Calculations on holes in GaAlS3 in Cc with r2SCAN + spin-orbit coupling yield a Seebeck coefficient (1e+18 cm⁻³ doping, 300 K) of 647 μV/K, a Seebeck coefficient (1e+19 cm⁻³ doping, 300 K) of 449 μV/K, a Seebeck coefficient (1e+20 cm⁻³ doping, 300 K) of 255 μV/K and a Seebeck coefficient (1e+21 cm⁻³ doping, 300 K) of 90 μV/K.